Computed values

| Formula | Space group | Theory | Bulk modulus [GPa] |
|---|---|---|---|
| K₄Ag₁₈Te₁₁ | #225 | r2SCAN+rVV10 | 43 |